Calculated properties

InVTa (Imma); HSE06; lowest zone-center optical phonon frequency (negative if imaginary): 40.61 cm⁻¹